DFT results

r2SCAN meta-GGA gives tetragonal Sn2Cu2Y (space group P4/nmm, tetragonal) a total spin moment of 0.00 μB per formula unit.